First-principles data

| Compound | Space group | System | Method | Result | experiment |
|---|---|---|---|---|---|
| Gd3MgAu4 | Im-3m, #229 | - | r2SCAN+rVV10 | K_0 92 GPa | - |
| zinc blende BP | - | +1.5% (110) biaxial strain | r2SCAN | average electron effective mass 0.31 mₑ | unstrained BP (zincblende, F-43m): electron mass 0.67 m_e (300 K) |